Sr4IrO6 (space group R-3c) by r2SCAN meta-GGA => average linear thermal expansion coefficient at 100 K 7.1 10⁻⁶/K, average linear thermal expansion coefficient at 200 K 11.0 10⁻⁶/K, average linear thermal expansion coefficient at room temperature 12.5 10⁻⁶/K, average linear thermal expansion coefficient at 400 K 13.1 10⁻⁶/K, average linear thermal expansion coefficient at 500 K 13.4 10⁻⁶/K, average linear thermal expansion coefficient at 700 K 13.7 10⁻⁶/K
Ruddlesden-Popper strontium orthotitanate by r2SCAN meta-GGA => average linear thermal expansion coefficient at 1000 K 12.7 10⁻⁶/K, average linear thermal expansion coefficient at 1300 K 12.8 10⁻⁶/K
CdI2-type hafnium ditelluride by r²SCAN+rVV10 => average linear thermal expansion coefficient at 1000 K 13.8 10⁻⁶/K
Mn3Al10 (space group P63/mmc) by r2SCAN meta-GGA => average linear thermal expansion coefficient at 1000 K 15.5 10⁻⁶/K
NiTi2O5 (space group Cmcm) by r²SCAN+U => average linear thermal expansion coefficient at 1300 K 8.9 10⁻⁶/K